## AgAuRhZn3 (I4/mmm, tetragonal)
HSE03 results
density of states within about 0.4 eV of the Fermi energy: 0.219 states/eV per atom
ΔH_mix relative to RhAu2Zn3 (P4/mmm) and RhAg2Zn3 (P4/mmm): -14.31 meV per atom

## Se2Ti (C2/m, monoclinic), Nb substituting for Ti, 1-in-12 replacement
GFN1-xTB (tight binding) results
density of states within about 0.4 eV of the Fermi energy: 1.628 states/eV per atom

## Mg4Mn4Si3Ge (I4mm)
r2SCAN+rVV10 results
remark: not the ground state
density of states within about 0.4 eV of the Fermi energy: 0.503 states/eV per atom
spin polarisation of the electronic states near the Fermi level: -17.84 %
largest on-site spin moment: 2.616 μ_B

## AlTa2 (I4_1/amd, tetragonal), W substituting for Ta (next to 6 Al and 6 Ta), 1-in-16 replacement
TM results
density of states within about 0.4 eV of the Fermi energy: 0.540 states/eV per atom

## Hf5ZrC3N3 (P3m1), neutral N vacancy (site 1 of 3), 36-atom cell
EV93 results
density of states within about 0.4 eV of the Fermi energy: 0.234 states/eV per atom

## Ge2LuY (Pmma, orthorhombic), (1+1) SL
PBEsol results
density of states within about 0.4 eV of the Fermi energy: 0.476 states/eV per atom
GH: 59.87 GPa
Hill Young's modulus EH: 146.9 GPa
Poisson's ratio (Voigt–Reuss–Hill average): 0.227
vL (polycrystal): 4.603 km/s
transverse acoustic velocity vT in polycrystalline form: 2.736 km/s

## AlGa2Ir2Y2 (Cm, monoclinic)
HSE06 results
density of states within about 0.4 eV of the Fermi energy: 0.389 states/eV per atom

## Bi2S7Sr2 (Imma, orthorhombic)
r²SCAN results
remark: doubtful
density of states within about 0.4 eV of the Fermi energy: 0.253 states/eV per atom

## Al3Co2Fe (I4/mmm, tetragonal), ordered I4/mmm structure with 67% unlike-atom pairs
HISS results
density of states within about 0.4 eV of the Fermi energy: 0.179 states/eV per atom

## Au5AgGa (P4/mmm), neutral Ga-on-Ag antisite, 28-atom cell
r²SCAN results
density of states within about 0.4 eV of the Fermi energy: 0.287 states/eV per atom

## BiGe3ScTe6 (R3m, rhombohedral), 2 GPa
LDA results
remark: doubtful: the average over energy may be far from the value at the Fermi level itself, and can even change the other way
density of states within about 0.4 eV of the Fermi energy: 0.287 states/eV per atom

## InGa2AlP2N2 (Pmm2)
mTASK results
density of states within about 0.4 eV of the Fermi energy: 0.051 states/eV per atom

## Ni2PdPtSi2 (P4mm, tetragonal), (1+1) SL
N12-SX results
density of states within about 0.4 eV of the Fermi energy: 0.110 states/eV per atom

## Sc3Ru2In3 (P31m)
HSE12s results
density of states within about 0.4 eV of the Fermi energy: 0.535 states/eV per atom

## Co9Ta2W (P-3m1, trigonal)
HSE06 results
density of states within about 0.4 eV of the Fermi energy: 0.478 states/eV per atom

## CGaMnMo (P6_3mc, hexagonal), N substituting for C, 1-in-8 replacement
PBEsol results
density of states within about 0.4 eV of the Fermi energy: 0.536 states/eV per atom
spin polarisation of the electronic states near the Fermi level: -29.19 %
cell spin magnetic moment: 14.29 μ_B
largest on-site spin moment: 1.707 μ_B

## Co2Si2Y (Fmmm, orthorhombic), same cell size and shape as UCo2Si2
MS0 results
density of states within about 0.4 eV of the Fermi energy: 0.381 states/eV per atom

## Al3Ti (R-3m, rhombohedral), neutral missing Al atom (next to 9 Al and 3 Ti), 36-atom host supercell
HSE06 results
density of states within about 0.4 eV of the Fermi energy: 0.420 states/eV per atom

## SeTe7TiZr3 (P3m1, trigonal), neutral antisite Ti on the Te sublattice (site 6 of 7), 36-atom host supercell
LDA results
density of states within about 0.4 eV of the Fermi energy: 0.635 states/eV per atom

## Mn2Ni7Pt2 (C2/m, monoclinic)
PBEsol results
density of states within about 0.4 eV of the Fermi energy: 1.346 states/eV per atom
spin polarisation of the electronic states near the Fermi level: -9.03 %
largest on-site spin moment: 3.093 μ_B

## Au7Ni (I4/mmm, tetragonal)
r²SCAN results
density of states within about 0.4 eV of the Fermi energy: 0.435 states/eV per atom

## Cr3Cu2S8Sb (R-3m, rhombohedral), neutral S interstitial, 28-atom host supercell
r²SCAN results
density of states within about 0.4 eV of the Fermi energy: 0.110 states/eV per atom
spin polarisation of the electronic states near the Fermi level: -3.53 %
cell spin magnetic moment: 16 μ_B
largest on-site spin moment: 2.824 μ_B

## GeSnTe2 (Pm, monoclinic)
LDA results
density of states within about 0.4 eV of the Fermi energy: 0.155 states/eV per atom

## GeNb2Sn3 (Fdd2, orthorhombic), uniaxial [001] strain of -1.2%
PBEsol results
density of states within about 0.4 eV of the Fermi energy: 0.516 states/eV per atom
E_strained − E_unstrained: 1.364 meV per atom
σ (uniaxial, tension positive): -1.862 GPa

## Ga4V2Zr (I4/mmm, tetragonal), Ta substituting for Zr, 1-in-4 replacement
HSE06 results
density of states within about 0.4 eV of the Fermi energy: 0.323 states/eV per atom

## mitrofanovite Pt3Te4 (R-3m), Ga substituting for Pt (next to 3 Pt and 3 Te), 1 in 12
HSE06 results
density of states within about 0.4 eV of the Fermi energy: 0.279 states/eV per atom

## B2CRh2U (Fmmm, orthorhombic)
AM05 results
density of states within about 0.4 eV of the Fermi energy: 1.086 states/eV per atom
spin polarisation of the electronic states near the Fermi level: 56.05 %
largest on-site spin moment: 1.684 μ_B

## Mo5Nb7 (Cmmm, orthorhombic), neutral N at an interstitial site, 24-atom host supercell
r2SCAN+rVV10 results
density of states within about 0.4 eV of the Fermi energy: 0.635 states/eV per atom

## AlAs4In5P2 (P4mm, tetragonal), uniaxial [110] strain of +1%
HSE06 results
density of states within about 0.4 eV of the Fermi energy: 0.352 states/eV per atom

## AlHf2Mn8Nb (P3m1, trigonal), Zr substituting for Hf (next to 3 Al, 12 Mn and 1 Nb), 1-in-6 replacement
BEEF-vdW results
density of states within about 0.4 eV of the Fermi energy: 1.230 states/eV per atom
spin polarisation of the electronic states near the Fermi level: 5.23 %
cell spin magnetic moment: 4.281 μ_B
largest on-site spin moment: 0.933 μ_B

## SSeZn2 (P4/nmm, tetragonal), (2+2) SL
v2-sregTM results
density of states within about 0.4 eV of the Fermi energy: 0.228 states/eV per atom

## HfIn6Mg2Zr3 (I4mm, tetragonal)
PBEsol results
density of states within about 0.4 eV of the Fermi energy: 0.559 states/eV per atom
max. Γ phonon freq. (computed cell): 227.1 1/cm